When substitutional Cl on the O site in calcium oxalate (CaC2O4) (Pmna) (Wyck. 4h, x/a = 0, y/b = 0.47, z/c = 0.18, allowed chemical potentials that minimize the defect's E_f) is calculated with r2SCAN with HSE06 band edges, the defect formation energy at the valence band maximum (q = 0) is 2.09 eV and the defect formation energy at the valence band maximum (q = -1) is 6.86 eV.
When Mg4SSe2Te (P-4m2) is calculated with mBEEF, the electron effective mass is 0.26 m₀.
When zinc cyanamide (ZnCN2) (I-42d) (300 K) is calculated with r2SCAN meta-GGA, the κL is 6.4 W/m·K, the lattice thermal conductivity without isotope scattering is 6.5 W/m·K, the lattice thermal conductivity at a grain size of 100 nm is 4.1 W/m·K, the lattice component of thermal diffusivity is 3.0 mm²/s, the volumetric heat capacity at constant volume is 2.10 MJ/(m³ K) and the heat-capacity-weighted phonon–phonon linewidth in per cent of frequency is 2.3.
When Na2AuSb (Cmcm) (temperature: 600, bands: hse06, carriers: electrons, doping: 19) is calculated with derived from AMSET without the carriers' screening of phonons (r2SCAN's bands fitted to HSE06's, with spin-orbit coupling), and from the phonons' Boltzmann equation (r2SCAN+rVV10), the ZT_max (n-type, T = 600 K, κph scaled from 300 K) is 1.15.
We ran r2SCAN+rVV10 on Ba4RhI2Cl (P2/m) and found that its ρλ along the worst axis is 130 ×10⁻¹⁶ Ω m².
We ran r2SCAN meta-GGA on Sc6Os3RuAu2 (I4mm) and found that its formation energy per atom is -0.68 eV atom⁻¹.
When C16H18ClNO2S (P-1) is calculated with r2SCAN+rVV10, the me* at 17° from b is 6.0 m₀ and the electron effective mass at 19° from [011] is 12 m₀.
We ran r2SCAN meta-GGA on Y2Cu2Ga (Cmmm) and found that its atomic volume is 19.9 Å^3/atom.
We ran r2SCAN+rVV10 on BaSrMgSe3 (Pnma) and found that its hole effective mass along the c axis is 0.63 m₀, its hole effective mass along a is 1.4 m₀ and its b-axis hole mass mh,b is 2.2 m₀.
We ran r2SCAN meta-GGA on AgAu7 (Fm-3m) and found that its formation energy per atom is -0.03 eV atom⁻¹.
When Mg2O(SO4) (C2/m) is calculated with r2SCAN meta-GGA, the K0 is 65 GPa.
We ran r2SCAN meta-GGA on Sc3In2N5 (R-3m) and found that its electron effective mass is 0.64 m₀.
When negative charge carriers (e⁻) in Ca2Bi2Se5 (P-3m1) is calculated with r2SCAN + SOC (remark: The undoped crystal's own electrons and holes change the coefficient by 10 μV/K or more up to 10¹⁸ per cm³ at 600 K and up to 10¹⁹ at 900 K, and the second set's often at heavier doping and lower temperature too. Those values hang on the gap, and on giving electrons and holes the same relaxation time. r2SCAN usually makes a gap too narrow. HSE06 gives these bands a gap of 0.72 eV), the thermoelectric power (TEP) at 300 K with doping of 1e+18 per cubic centimetre is -338 uV/K, the thermoelectric power (TEP) at 300 K with doping of 1e+19 per cubic centimetre is -160 uV/K and the thermoelectric power (TEP) at 300 K with doping of 1e+20 per cubic centimetre is -60 uV/K.
We ran r2SCAN meta-GGA on Y3Ag2Sn (Cmmm) and found that its calculated band-gap energy is 0.00 eV.
When YFeCoGe2 (I-4m2) is calculated with HSE06 hybrid DFT, the calculated band-gap energy is 0.00 eV.
We ran HSE06 + SOC on negative charge carriers (e⁻) in Li6Nb2O7 (P-1) and found that its thermoelectric power (TEP) at 300 K with doping of 1e+18 per cubic centimetre is -494 uV/K, its thermoelectric power (TEP) at 300 K with doping of 1e+19 per cubic centimetre is -299 uV/K, its thermoelectric power (TEP) at 300 K with doping of 1e+20 per cubic centimetre is -126 uV/K and its thermoelectric power (TEP) at 300 K with doping of 1e+21 per cubic centimetre is -43 uV/K.
When negative charge carriers (e⁻) in BaSrZnAs2 (Cmc21) is calculated with r2SCAN + SOC (remark: The undoped crystal's own electrons and holes change the coefficient by 10 μV/K or more up to 10¹⁸ per cm³ at 900 K, and the second set's often at heavier doping and lower temperature too. Those values hang on the gap, and on giving electrons and holes the same relaxation time. r2SCAN usually makes a gap too narrow. HSE06 gives these bands a gap of 1.08 eV), the thermoelectric power (TEP) at 600 K with doping of 1e+18 per cubic centimetre is -504 uV/K, the thermoelectric power (TEP) at 600 K with doping of 1e+19 per cubic centimetre is -310 uV/K, the thermoelectric power (TEP) at 600 K with doping of 1e+20 per cubic centimetre is -135 uV/K and the thermoelectric power (TEP) at 600 K with doping of 1e+21 per cubic centimetre is -42 uV/K.
We ran rev-vdW-DF2 on ScZrIn (P63/mmc) (remark: doubtful: the cells may differ in a second way, such as a distortion that only some of them made, so their differences needn't come from the stated change) and found that its DOS near EF (about ±0.2 eV) is 1.424 states/eV per atom.
We ran HSE06 hybrid DFT on Na2MnSi2O6 (Pnnm) and found that its largest sphere-integrated Mn moment magnitude is 4.29 Bohr magnetons.
When TiIrPdCu (F-43m) is calculated with PET-OMAD-S (machine-learned potential), the minimum optical phonon frequency ω_min at the Γ point (imaginary modes negative) is 146.2 cm-1.
When Al3PAs2 (I-4m2) is calculated with WC, the mh* (harmonic average over directions) is 0.263 m₀.
We ran r2SCAN meta-GGA on ZrRhCu2 (I-4m2) and found that its real part of the relative permittivity at 633 nm is 12 and its Im(ε) at 633 nm is 28.
When K2LaInBr6 (P21/c) is calculated with r2SCAN+rVV10, the La quadrupolar coupling constant CQ (absolute value) is 7.36 MHz, the highest La NQR frequency is 1.50 MHz, the electric field gradient Vzz at In is 1.47 ×10²¹ V/m², the asymmetry parameter η of the In EFG tensor is 0.79, the In quadrupolar coupling constant CQ (absolute value) is 27.4 MHz and the highest In NQR frequency is 4.33 MHz.
Experiment gives ZrAu2 (I4/mmm) a = 3.544, c = 8.732 Å (MoSi2 type). When ZrAu2 (I4/mmm) is calculated with PBE+D3, the a is 3.547 angstrom and the lattice parameter c is 8.770 angstrom.